Calculated properties

* Ti2Pb2C [P63/mmc]: r²SCAN ρ 9.18 g/cm3, cohesive energy E_c 4.96 eV per atom, DOS at E_F 0.731 per eV per atom